Simulation summary

Calculations on the zirconium-aluminum pair (Zr$_{Hf}$–Al$_{Hf}$) in polar orthorhombic HfO$_{2}$ in Pca2$_{1}$ with HSE06 (remark: the host may rearrange around Al_Hf–Zr_Hf(+2); shallow levels aren't counted) yield a highest stable charge of 2 e.